Simulation summary

When GaP on Si(001) with Zn incorporated on Si sites at the interface (impurity sheet density 1.69×10¹⁴ cm⁻²) is calculated with DFT-HSE06, the energy of the substitutional solute deep inside the Si region, relative to the primary interface site is 0.94 eV and the relative energy E_rel on a lattice site in the 1st atomic plane of Si (main interface site taken as zero) is 0.00 eV.

We ran DFT-r2SCAN on tin replacing germanium at the interface between NiGe(101) and Ge(111) (impurity sheet density 1.79×10¹⁴ cm⁻²) (remark: an idealized interface; this method failed its lab check) and found that its energy at the Ge site in bulk NiGe relative to the main interface site is 0.54 eV.

When a substitutional Mn impurity (Ga or In site) at the In0.5Ga0.5As/InP(001) interface (impurity sheet density 1.43×10¹⁴ cm⁻²) is calculated with DFT-r2SCAN, the energy at the Ga site in bulk In0.5Ga0.5As relative to the main interface site is -0.05 eV.

We ran DFT-r2SCAN on an interstitial fluorine impurity at the film-substrate interface of Si0.75Ge0.25 on Si(110) (impurity sheet density 1.19×10¹⁴ cm⁻²) (remark: the alloy is an ordered stand-in) and found that its interstitial energy in the silicon interior with respect to the main interface site is 0.04 eV, its energy of an interstitial at the interface relative to the main interface site is 0.00 eV and its energy of an interstitial in Si0.75Ge0.25 away from the interface, relative to the main interface site is 0.00 eV.

When bismuth replacing germanium or silicon at the interface between the Ge layer and the Si0.25Ge0.75(001) substrate (impurity sheet density 1.59×10¹⁴ cm⁻²) is calculated with DFT-r2SCAN (remark: the alloy is an ordered stand-in), the relative energy E_rel on a lattice site in the 1st atomic plane of Ge (main interface site taken as zero) is 0.00 eV and the energy of the substitutional solute deep inside the Ge region, relative to the primary interface site is 0.02 eV.